We ran r2SCAN on La3Rh2Ge4 (space group No. 12) and found that its density of states at the Fermi level is 0.60 per eV per atom.